## Nd<sub>3</sub>MnGaS<sub>7</sub> (P6<sub>3</sub>, hexagonal)
r2SCAN meta-GGA results
C<sub>v</sub>(50 K): 77 J/(mol K)
C<sub>v</sub>(100 K): 170 J/(mol K)
C<sub>v</sub>(200 K): 251 J/(mol K)
C<sub>v</sub>(298 K): 276 J/(mol K)
C<sub>v</sub>(600 K): 293 J/(mol K)
C<sub>v</sub>(1000 K): 298 J/(mol K)

## Ag3BrF5 (C2/m)
r2SCAN meta-GGA results
energy above the convex hull: 50 meV atom⁻¹
cohesion energy: 2.70 eV/atom
DOS(E<sub>F</sub>): 0.25 per eV per atom
Sommerfeld constant without mass enhancement: 5.22 mJ/(mol K²)
density: 5.57 g/cm^3

## TiIrCoAl (1 1 0) (P4mm, tetragonal), 4.3 Å thick film
PBEsol+DMFT results
electronic specific heat coefficient: 8.508 mJ/(mol K²)

## Cs<sub>2</sub>RbCaF<sub>6</sub> (Fm-3m, cubic)
r2SCAN meta-GGA results
energy above the convex hull: 111 meV atom⁻¹
cohesion energy: 3.89 eV/atom
DOS(E<sub>F</sub>): 0.82 per eV per atom
Sommerfeld constant without mass enhancement: 19.2 mJ/(mol K²)
density: 3.80 g/cm^3

## Sr<sub>5</sub>O(PO<sub>4</sub>)<sub>3</sub> (P6<sub>3</sub>/m, hexagonal)
r2SCAN meta-GGA results
C<sub>v</sub>(50 K): 86 J/(mol K)
C<sub>v</sub>(100 K): 195 J/(mol K)
C<sub>v</sub>(200 K): 311 J/(mol K)
C<sub>v</sub>(298 K): 376 J/(mol K)
C<sub>v</sub>(600 K): 466 J/(mol K)
C<sub>v</sub>(1000 K): 500 J/(mol K)

## Ni<sub>2</sub>SiAs (Pbca, orthorhombic)
r2SCAN meta-GGA results
energy above the convex hull: 46 meV atom⁻¹
cohesion energy: 4.59 eV/atom
DOS(E<sub>F</sub>): 0.36 per eV per atom
Sommerfeld constant without mass enhancement: 3.36 mJ/(mol K²)
density: 6.96 g/cm^3

## Pd<sub>2</sub>AsTe (P-6m2, hexagonal), element: Te
r²SCAN, harmonic results
ratio of the frequencies just above and just below the lowest phonon gap in r2SCAN (1 for a gapless spectrum): 1.06
zero-point energy (ZPE) calculated with r2SCAN: 20.5 meV atom⁻¹
phonon entropy at 298 K calculated with r2SCAN: 175.2 J/(mol K)
r2SCAN Te-projected mean phonon frequency ⟨ω⟩: 107 cm-1
r²SCAN average force constant of tellurium: 102 N/m

## RhIrGe<sub>2</sub> (Pmn2<sub>1</sub>, orthorhombic)
r2SCAN meta-GGA results
energy above the convex hull: 0.0 meV atom⁻¹
cohesion energy: 5.54 eV/atom
DOS(E<sub>F</sub>): 0.48 per eV per atom
Sommerfeld constant without mass enhancement: 4.52 mJ/(mol K²)
density: 11.89 g/cm^3
SOC-corrected formation energy: -0.443 eV/atom

## PbSb2O6-type CaSb2O6 (P-31m)
r2SCAN meta-GGA results
phonon contribution to the entropy (T = 50 K): 9.0 J/(mol K)
phonon contribution to the entropy (T = 100 K): 36.9 J/(mol K)
phonon contribution to the entropy (T = 200 K): 100.8 J/(mol K)
phonon contribution to the entropy (T = 298 K): 158.4 J/(mol K)
phonon contribution to the entropy (T = 600 K): 289.8 J/(mol K)
phonon contribution to the entropy (T = 1000 K): 398.7 J/(mol K)

## In2CoNiBi2 (R3m)
PBEsol+DMFT results
electronic specific heat coefficient: 9.126 mJ/(mol K²)

## Cr<sub>2</sub>TiS<sub>4</sub> (C2/m, monoclinic)
r2SCAN meta-GGA results
phonon contribution to the entropy (T = 50 K): 7.0 J/(mol K)
phonon contribution to the entropy (T = 100 K): 37.1 J/(mol K)
phonon contribution to the entropy (T = 200 K): 110.6 J/(mol K)
phonon contribution to the entropy (T = 298 K): 169.4 J/(mol K)
phonon contribution to the entropy (T = 600 K): 283.5 J/(mol K)
phonon contribution to the entropy (T = 1000 K): 371.0 J/(mol K)

## Pd<sub>3</sub>CuGa (Cmcm, orthorhombic)
r2SCAN meta-GGA results
energy above the convex hull: 6 meV atom⁻¹
cohesion energy: 4.25 eV/atom
DOS(E<sub>F</sub>): 0.27 per eV per atom
Sommerfeld constant without mass enhancement: 3.15 mJ/(mol K²)
density: 10.79 g/cm^3